Simulation summary

| Crystal | Space group | Functional | Remark | Result |
|---|---|---|---|---|
| triclinic BaAgPdF6 | P1, #1 | r²SCAN and HSE06 | signs depend on the cell's orientation | d21 0.7 pC/N; d22 -3.4 pC/N; d23 2.9 pC/N; d24 6.8 pC/N; d25 0.5 pC/N; d26 1.0 pC/N |
| Ca2IrZn6 | P-3m1 | r²SCAN | - | absolute value of the nuclear quadrupole coupling constant of zinc 15.2 MHz; highest Zn NQR frequency 4.53 MHz |